First-principles data

| Crystal | Space group | Theory | Result |
|---|---|---|---|
| LaO6RhTe | P-31c | r²SCAN | optical dielectric constant 4.62; ε_ionic 9.11; n 2.15; refractive index anisotropy (Δn) 0.255; reflectance in the transparent region below the gap 0.133; electronic polarizability 16.1 Å³ per formula unit |
| F6GaInSi | P3m1 | r²SCAN | optical dielectric constant 2.86; n 1.69; refractive index anisotropy (Δn) 0.045; reflectance in the transparent region below the gap 0.066; electronic polarizability 12.6 Å³ per formula unit; highest LO frequency of the IR-active modes 775 cm⁻¹ |